Formula, Space group, Method, Result
CaGaSn2, I4/mmm, r²SCAN, ε_2^inter(3 eV) 12; ε_2^inter(5 eV) 3.9
IrSbV6, Pm-3, r²SCAN, ε_2^inter(0.5 eV) 91; ε_2^inter(0.75 eV) 43; ε_2^inter(1 eV) 51; ε_2^inter(1.25 eV) 56; ε_2^inter(1.5 eV) 56; ε_2^inter(2 eV) 37
ZrSnTe, I4/mmm, r²SCAN, ε_2^inter(3 eV) 20; ε_2^inter(5 eV) 11
TiV4W5, P4/mmm, r²SCAN, ε_2^inter(3 eV) 20; ε_2^inter(5 eV) 22
CoPt2Se6, C2/m, r2SCAN+rVV10, ε_2^inter(3 eV) 15; ε_2^inter(5 eV) 4.4
Cu2GaSr, Pmmn, r²SCAN, ε_2^inter(0.5 eV) 51; ε_2^inter(0.75 eV) 42; ε_2^inter(1 eV) 24; ε_2^inter(1.25 eV) 15; ε_2^inter(1.5 eV) 20; ε_2^inter(2 eV) 11
AlCoLa3, C2/m, r²SCAN, ε_2^inter(0.5 eV) 77; ε_2^inter(0.75 eV) 52; ε_2^inter(1 eV) 36; ε_2^inter(1.25 eV) 33; ε_2^inter(1.5 eV) 29; ε_2^inter(2 eV) 23
LaAuTe, P4/nmm, r2SCAN+rVV10, ε_2^inter(0.5 eV) 3.0; ε_2^inter(0.75 eV) 1.3; ε_2^inter(1 eV) 2.3; ε_2^inter(1.25 eV) 12; ε_2^inter(1.5 eV) 16; ε_2^inter(2 eV) 13
IrLa3Zn, Fmmm, r²SCAN, ε_2^inter(3 eV) 12; ε_2^inter(5 eV) 8.1
InMgZr6, Pm-3, r²SCAN, ε_2^inter(0.5 eV) 136; ε_2^inter(0.75 eV) 68; ε_2^inter(1 eV) 59; ε_2^inter(1.25 eV) 43; ε_2^inter(1.5 eV) 27; ε_2^inter(2 eV) 20
titanium diphosphide, I4/mcm, r²SCAN, ε_2^inter(0.5 eV) 0.34; ε_2^inter(0.75 eV) 6.9; ε_2^inter(1 eV) 18; ε_2^inter(1.25 eV) 18; ε_2^inter(1.5 eV) 17; ε_2^inter(2 eV) 20
B4Ru5Ti2, Pbam, r²SCAN, ε_2^inter(3 eV) 27; ε_2^inter(5 eV) 13
CFLa2, R3m, r²SCAN, ε_2^inter(0.5 eV) 0.00; ε_2^inter(0.75 eV) 0.56; ε_2^inter(1 eV) 4.4; ε_2^inter(1.25 eV) 5.3; ε_2^inter(1.5 eV) 6.1; ε_2^inter(2 eV) 7.0
LaSb3, C2/m, r2SCAN+rVV10, ε_2^inter(3 eV) 16; ε_2^inter(5 eV) 7.8
Ti2ZnSn, I4/mmm, r²SCAN, ε_2^inter(0.5 eV) 43; ε_2^inter(0.75 eV) 23; ε_2^inter(1 eV) 19; ε_2^inter(1.25 eV) 21; ε_2^inter(1.5 eV) 21; ε_2^inter(2 eV) 18
Na2Po5, C2/m, r2SCAN+rVV10, ε_2^inter(0.5 eV) 38; ε_2^inter(0.75 eV) 20; ε_2^inter(1 eV) 13; ε_2^inter(1.25 eV) 9.5; ε_2^inter(1.5 eV) 12; ε_2^inter(2 eV) 14
Pt2RhRu, P4mm, r²SCAN, ε_2^inter(0.5 eV) 265; ε_2^inter(0.75 eV) 153; ε_2^inter(1 eV) 102; ε_2^inter(1.25 eV) 69; ε_2^inter(1.5 eV) 45; ε_2^inter(2 eV) 28
MgRh6Si4, P-6m2, r²SCAN, ε_2^inter(3 eV) 12; ε_2^inter(5 eV) 10
PdTa, P4/nmm, r²SCAN, ε_2^inter(3 eV) 18; ε_2^inter(5 eV) 13
La6P3Se2S, C2/m, r2SCAN+rVV10, ε_2^inter(3 eV) 5.0; ε_2^inter(5 eV) 7.6
InTe5, Cm, r2SCAN+rVV10, ε_2^inter(3 eV) 5.9; ε_2^inter(5 eV) 3.2
Fe4Si2Ti, P42/mnm, r²SCAN, ε_2^inter(3 eV) 13; ε_2^inter(5 eV) 7.6
CuIr5Zr6, Immm, r²SCAN, ε_2^inter(3 eV) 12; ε_2^inter(5 eV) 14
La2YFeBi, P4/mmm, r2SCAN+rVV10, ε_2^inter(0.5 eV) 24; ε_2^inter(0.75 eV) 11; ε_2^inter(1 eV) 14; ε_2^inter(1.25 eV) 16; ε_2^inter(1.5 eV) 17; ε_2^inter(2 eV) 18
AuCaGaIn, C2/m, r²SCAN, ε_2^inter(3 eV) 15; ε_2^inter(5 eV) 4.9
Sr2Ru2Si2C, C2/m, r²SCAN, ε_2^inter(0.5 eV) 21; ε_2^inter(0.75 eV) 16; ε_2^inter(1 eV) 16; ε_2^inter(1.25 eV) 14; ε_2^inter(1.5 eV) 11; ε_2^inter(2 eV) 14
CNbTa, C2/m, r²SCAN, ε_2^inter(0.5 eV) 52; ε_2^inter(0.75 eV) 46; ε_2^inter(1 eV) 36; ε_2^inter(1.25 eV) 28; ε_2^inter(1.5 eV) 24; ε_2^inter(2 eV) 21
Pd2PtTe4, C2/m, r²SCAN, ε_2^inter(0.5 eV) 100; ε_2^inter(0.75 eV) 73; ε_2^inter(1 eV) 49; ε_2^inter(1.25 eV) 37; ε_2^inter(1.5 eV) 26; ε_2^inter(2 eV) 14
La2PtAu3Zn4, P-4m2, r²SCAN, ε_2^inter(3 eV) 6.0; ε_2^inter(5 eV) 6.6
Tm6FeSb2, P-62m, r2SCAN+rVV10, ε_2^inter(0.5 eV) 38; ε_2^inter(0.75 eV) 36; ε_2^inter(1 eV) 31; ε_2^inter(1.25 eV) 25; ε_2^inter(1.5 eV) 20; ε_2^inter(2 eV) 12
TaWCr2, Fm-3m, r²SCAN, ε_2^inter(0.5 eV) 47; ε_2^inter(0.75 eV) 43; ε_2^inter(1 eV) 42; ε_2^inter(1.25 eV) 26; ε_2^inter(1.5 eV) 23; ε_2^inter(2 eV) 27
Ag2AlSr, Pnma, r²SCAN, ε_2^inter(3 eV) 6.6; ε_2^inter(5 eV) 4.1